DFT results

HfZr₂CoNi₂Al₃ (Amm2) (under biaxial strain of +2% in the (001) plane, other dimensions fixed) was studied in r2SCAN, where its mean distance to the nearest neighbour equals 2.587 Å, its shortest distance from Al to its first shell of neighbours equals 2.462 Å and its longest distance from Al to its first shell of neighbours equals 3.049 Å.
Within r2SCAN, CaAu₂GaAl (I4̄m2) is found to have an electrons per atom (filled shells, Au 5d) of 9.6, a band centre from the Fermi level (filled shells, Au 5d) of -5.36 eV, an electrons per atom (filled shells, Ga 4s) of 1.3, a band centre from the Fermi level (filled shells, Ga 4s) of -6.58 eV, an electrons per atom (filled shells, Ga 4p) of 2.5 and a band centre from the Fermi level (filled shells, Ga 4p) of -3.59 eV.
Within r2SCAN, Pd₄Pt₂Zn (C2/m) is found to have an absorption of a small sphere in water (400 to 700 nm) of 14 μm²/μm³ and an absorption of a small sphere in water (700 to 1350 nm) of 2.7 μm²/μm³.
Within r2SCAN, ScHf4Zr4 (I4/mmm) is found to have a states at the Fermi level per eV per atom of its element (Sc 3d) of 1.36, a states at the Fermi level per eV per atom of its element (Hf 5d) of 1.07 and a states at the Fermi level per eV per atom of its element (Zr 4d) of 1.20.
Within PBEsol, Ba₂LuO₃F (P4/nmm) is found to have a lowest optical phonon at the zone centre (negative if imaginary) of 37.48 cm⁻¹, a mean electronic relative permittivity of 3.841, a long-wavelength refractive index (mean over directions) of 1.960 and a birefringence (extraordinary less ordinary index) of -0.033.
Valence-band holes in Y₄C₇ (P2₁/c) was studied in r2SCAN + SOC (remark: The undoped crystal's own electrons and holes change the coefficient by 10 μV/K or more up to 10¹⁹ per cm³ at 300 K, up to 10²⁰ at 600 K and up to 10²⁰ at 900 K, and the second set's often at heavier doping and lower temperature too. Those values, of which some even have their sign reversed, hang on the gap, and on giving electrons and holes the same relaxation time. r2SCAN usually makes a gap too narrow. HSE06 gives these bands a gap of 0.33 eV), where its highest power factor over relaxation time (300 K) equals 5.4 ×10¹⁰ W/(m K² s), its highest power factor over relaxation time (600 K) equals 17 ×10¹⁰ W/(m K² s) and its highest power factor over relaxation time (900 K) equals 29 ×10¹⁰ W/(m K² s).
Within HSE06, Fe on Ga's site next to P on N's site in wurtzite GaN (P63mc) is found to have a net spin moment (charge +1) of 4 μB, a net spin moment (charge 0) of 5 μB and a net spin moment (charge -1) of 4 μB.
The N–C complex (Nᵢ–Cᵢ) in diamond cubic silicon was studied in HSE06 (remark: shallow levels aren't counted), where its highest stable charge equals 0 e and its lowest stable charge equals -1 e.
Within r2SCAN-L, Hf₃VN₄ (P6̄m2) is found to have an energy of formation of -1.58 eV/atom.
Within PBEsol, Na3Sr3Sb2Bi (P-62m) is found to have a calculated band gap of 0.67 eV.
NaMg4Bi3 (R-3m) was studied in r2SCAN+rVV10, where its hole mass (in the ab plane) equals 0.58 m_e and its hole mass (along c) equals 1.4 m_e.
La₃Ga₅NbO₁₄ (C2) was studied in r2SCAN, where its electron density of states mass equals 0.49 m_e, its effective density of conduction states at 300 K equals 8.6e+18 per cm³, its distance to the next conduction band of its spin equals 0.58 eV, its distance to the conduction bottom of the other spin equals 0.13 eV, its hole mass equals 20 m_e and its hole density of states mass equals 11 m_e.
Within PBEsol, Mg₂MnSe₃ (Imm2) (pressure: 4 GPa) is found to have a lattice constant a of 4.096 Å, a lattice constant b of 12.19 Å, a lattice constant c of 5.723 Å, a density of 3.957 g/cm³, a mean distance to the nearest neighbour of 2.470 Å and a shortest distance from Mn to its first shell of neighbours of 2.445 Å.
LaIrGe (P63/mmc) was studied in r2SCAN, where its mean Bader basin volume (La) equals 21.5 Å³, its mean Bader basin volume (Ir) equals 26.8 Å³ and its mean Bader basin volume (Ge) equals 19.3 Å³.
a cubic BeS (110)/rock-salt TbN (100) junction, coincidence cell 2 was studied in r2SCAN+rVV10, where its work of separation equals 0.729 J/m², its shortest distance across equals 1.61 Å and its interface dipole equals 2.03 eV.
Sc₃CBi (Pm3̄m) was studied in r2SCAN, where its calculated band gap with spin-orbit coupling equals 0.00 eV.